Computed values

VNb4O12 (P1) by r2SCAN+U → mean V spin moment together with the spin it induces in its surroundings 1 μB
Cu6SrGe2 (P4/mmm) by DFT-r2SCAN → modulus of rigidity 47.0 GPa, modulus of elasticity 121 GPa, Poisson ratio (ν) 0.28, D_calc 7.36 g/cm3, bulk modulus 93.3 GPa, universal anisotropy index A^U 1.5
Bi2Ni4Zr3Sb2 (I-42m) by r2SCAN with spin–orbit coupling → hole-band spin splitting 35 meV, valence-band spin-splitting coefficient α 0.58 eV Å, conduction-electron spin splitting 0.00 meV, spin-splitting coefficient α for conduction electrons 0.06 eV Å
In2V4CN (P-3m1), P substituting for C (P_C), 1 of 4 replaced by DFT (LDA) → electronic DOS in a window of about ±0.4 eV centered on the Fermi energy 0.801 states/eV per atom
EuAs2O6 (P-31m) by DFT-r2SCAN → distance between the nearest arsenic and oxygen atoms 1.85 Å, distance between the nearest europium and oxygen atoms 2.49 Å
LaMgIn (Imma) by DFT-r2SCAN → width of the photon-energy range with hyperbolic dispersion 0.00 eV, average interband ε₂ between 800 and 2500 nm 41
ferroelectric lithium metatantalate (R3c) by vdW-DF-cx → a 5.152 Å, lattice parameter c 13.801 Å; vs measured: a = 5.154, c = 13.781 Å (single crystal, 298 K, congruent composition)
SnAl2CaO6 (P-3m1) by DFT (LDA) (remark: doubtful: it includes the strain energy of another functional's geometry) → enthalpy of formation -2.79 eV per atom
Ag3LiO2 (Ibam) by HSE06 with spin–orbit coupling → intrinsic Seebeck coefficient at 900 K with DOS scattering -401 μV/K
Y6GeSb2Se3 (C2/m) by r2SCAN+rVV10 → DOS at the Fermi level 0.29 per eV per atom
Hf2PbC (P63/mmc) by DFT-r2SCAN → cell volume per atom 17.9 Å³/atom
W2CeBaN6 (Amm2) by DFT-r2SCAN → energy above the ground-state hull 0.0 meV/atom, atomization energy per atom 6.11 eV per atom, D_calc 8.61 g/cm3, formation energy per atom including spin-orbit coupling -1.028 eV per atom
HfTlPS5 (P-1) by DFT-HSE06 → calculated direct band gap 2.91 eV, calculated energy gap including spin-orbit interaction 2.69 eV, calculated direct gap Eg,dir with spin-orbit coupling included 2.90 eV
thallium molybdenum purple bronze (Mo6TlO17) by r2SCAN+U → mean Bader charge on thallium atoms 0.87 e, mean Bader charge on molybdenum atoms 2.76 e, mean Bader charge on oxygen atoms -1.03 e
MnMg3N4 (Pmn21), 600 K by DFT-r2SCAN → κL along a in a single 100 nm grain 8.0 W/m·K, lattice thermal conductivity along the b axis within a single 100 nm grain 6.0 W/m·K, lattice thermal conductivity κL of an individual 100 nm crystallite along the c axis 8.3 W/m·K
Ir5Ti3 (Cmmm) by DFT-r2SCAN → elastic stiffness constant C11 400 GPa, elastic stiffness constant C12 214 GPa, elastic stiffness constant C13 222 GPa, elastic stiffness constant C22 417 GPa, elastic stiffness constant C23 191 GPa, elastic stiffness constant C33 417 GPa
Bi4CuNiLa2 (P-4m2) by r2SCAN+rVV10 → unscreened plasma frequency 4.18 eV, r.m.s. Fermi speed 6.07 ×10⁵ m/s, ρ0λ product 19.7 ×10⁻¹⁶ Ω m², plasma frequency along the direction where it is lowest 1.94 eV, highest plasma frequency ωp in any direction 4.94 eV, ρλ product along the best axis 14.8 ×10⁻¹⁶ Ω m²
ZnCd3S3Se (R3m) by DFT-HSE06 → calculated minimum vertical band gap 2.143 eV
In2Pt3W (P4/mmm) by AM05 → cell volume per atom 16.4 Å³/atom
NbHfSrNaO6 (F-43m) by SevenNet-0+D3(BJ) (machine-learned potential) → cell volume per atom 13.4 Å³/atom
CoSc2As (P21/m) by DFT-r2SCAN → orbital-resolved DOS at EF for Sc 3d (eV⁻¹ per Sc atom) 0.23, orbital-resolved DOS at EF for Co 3d (eV⁻¹ per Co atom) 0.37, orbital-resolved DOS at EF for As 4s (eV⁻¹ per As atom) 0.009, orbital-resolved DOS at EF for As 4p (eV⁻¹ per As atom) 0.12
Hf3TiRh4Bi4 (P-43m) by PET-OMat-S (machine-learned potential) → VRH shear modulus G 47.22 GPa, Hill-averaged Young's modulus 127.0 GPa, stiffness matrix element C11 201.6 GPa, stiffness matrix element C12 102.9 GPa, stiffness matrix element C44 45.87 GPa, VRH Poisson's ratio 0.344
Ta2Mn3Co (R-3m), (21-31) surface by DFT-r2SCAN → surface energy 2.71 J/m²
ZrFe2Si2 (I4/mmm), (103) surface, ending in Fe over Si by DFT-r2SCAN → magnetic moment within the atomic spheres of the uppermost Fe atoms 2.46 μB